{"compound": "Ca2PdGe3", "space_group": "No. 191", "method": "r²SCAN", "relative increase in electrical resistivity with temperature at room temperature [% per K]": 0.36, "electrical resistivity at 77 K [μΩ·cm]": 5.4, "8 nm wire resistivity at room temperature along the best of three axes [μΩ·cm]": 39, "300 K current-weighted mean free path of conduction electrons [nm]": 12, "Drude relaxation time at room temperature [fs]": 14, "electronic thermal conductivity from the Wiedemann–Franz law at room temperature [W/m-K]": 24}
{"compound": "BaCaPd", "space_group": "No. 14", "method": "r²SCAN", "net magnetic moment μ [μB per atom]": 0.0}